* orthorhombic Li2Si2O5 [Pbcn], at 300 K: r2SCAN lattice thermal conductivity 8.5 W/(m K), isotopically pure lattice thermal conductivity 8.6 W/(m K), lattice thermal conductivity in 100 nm grains 5.3 W/(m K), lattice thermal diffusivity 3.6 mm²/s, isochoric heat capacity 2.38 MJ/(m³ K), heat capacity weighted anharmonic linewidth percent of frequency 1.6
* monoclinic SnSi5As8 [Pm]: LDA density of states within about 0.4 eV of the Fermi level 0.221 states/eV per atom
* α-quartz SiO2 [P3221], As on Si's site next to a vacancy of Si: HSE06 (remark: As_Si–v_Si(-1) has rearranged away from the named sites; the host may rearrange around As_Si–v_Si(-1); As_Si–v_Si(-3) may not be converged) transition level above valence band (-1/-3) 5.18 eV, transition level below conduction band (-1/-3) 2.61 eV
* Sc3Fe [Cmcm]: r2SCAN net magnetic moment 0.00 μB/atom
* LiCu2BiS4 [I-42m]: TM (remark: doubtful: it includes the strain energy of another functional's geometry) energy of mixing from Cu3BiS4 and Li3BiS4 in the I-42m structure 11.20 meV/atom
* Y2O2Te [Fddd]: HSE06 computed band gap 2.54 eV
* tetragonal BeGeN2 [I-42d], C-for-N substitution: r²SCAN with HSE06 band edges unpaired electrons (charge +1) 2, unpaired electrons (charge 0) 1, unpaired electrons (charge -1) 0.00
* BaScSiF [P4/nmm]: PET-MAD-S 1.6 (machine-learned potential) shear modulus (Hill average) 24.98 GPa, Young's modulus (Hill average) 63.41 GPa, elastic constant C11 100.5 GPa, elastic constant C12 22.06 GPa, elastic constant C13 31.70 GPa, elastic constant C33 53.70 GPa